SrCaNiZn (R3m) / r²SCAN+rVV10 / highest-frequency Zn NQR line: 5.69 MHz
cubic Ba2EuReO6 (#225) / r2SCAN / highest-frequency O NQR line: 0.221 MHz
cubic Fr2LiLuCl6 (#225) / r²SCAN+rVV10 / highest-frequency Cl NQR line: 5.43 MHz
rhombohedral KLi2BiCl6 (#148) / r²SCAN+rVV10 / highest-frequency Cl NQR line: 7.62 MHz
cubic Fr2KGaCl6 (#225) / r²SCAN+rVV10 / highest-frequency Cl NQR line: 12.4 MHz